r²SCAN+rVV10 predicts that Ag₃CsBr₆ [P1, No. 1] has a Fermi-level density of states of 0.11 per eV per atom. r2SCAN predicts that GaCu₅Ge [Cmcm, No. 63] has a Fermi-level density of states of 0.28 per eV per atom. r2SCAN gives CoTiGe₂ [Pbam, No. 55] a Fermi-level density of states of 0.56 per eV per atom. r2SCAN predicts that Cu₅Pd₆Zr [Cmmm, No. 65] has a Fermi-level density of states of 0.34 per eV per atom.